Calculated properties

| formula | symmetry | functional | result |
|---|---|---|---|
| Mo2LuNaO8 | P2 | r2SCAN | unit-cell volume (12 atoms) 148.1 Å³; volume per atom 12.34 Å³ |
| SnGeSi4 | Imm2 | PBEsol | unit-cell volume 271.0 Å³; number of atoms in the cell 12; volume per atom 22.58 Å³ |
| AlCu3Ni3Ag | R3m | HSE06 | unit cell volume (hexagonal axes, 24 atoms) 294.1 Å³ |
| Hf2SSe3 | Pm | rev-vdW-DF2 | unit cell volume 145.1 Å³; number of formula units Z 1; volume per atom 24.18 Å³ |
| PbTi8 | I4/mmm | PBEsol | unit cell volume (18 atoms) 311.5 Å³; volume per atom 17.30 Å³ |
| ZnEu2BaO5 | Pnma | revPBE+D3 | conventional cell volume 523.4 Å³; number of atoms in the cell 36; volume per atom 14.54 Å³ |
| MoTi2CN2 | Imm2 | PBEsol | cell volume V (12 atoms) 115.9 Å³ |
| CrAgLiO4 | I-4 | PBE | unit cell volume (Z = 2) 212.9 Å³ |
| Sn3PbPd2 | R3m | r2SCAN | unit cell volume (hexagonal axes) 422.6 Å³; number of atoms in the cell 18 |
| NbTaAsP | Imm2 | PET-OMat-S (machine-learned potential) | conventional cell volume (8 atoms) 134.9 Å³ |
| ZrW2NbC4 | C2/m | BLYP | unit cell volume 187.8 Å³; number of atoms in the cell 16 |
| Fe2AuC | C2/m | r2SCAN | unit cell volume 91.79 Å³; number of atoms in the cell 8 |